{"formula": "orthorhombic In2VO8As", "sg": "Amm2", "xc": "r2SCAN, harmonic", "ratio of the lowest phonon gap's upper edge to its lower (1 if there is no gap) by r2SCAN": 1.29, "zero-point energy by r2SCAN [meV per atom]": 73.5, "vibrational entropy at 298 K by r2SCAN [J/(mol K)]": 232}